First-principles data

r2SCAN+rVV10 predicts that RbAg3Te2 (No. 12) has a cell volume (Z = 4) of 673.4 Å³.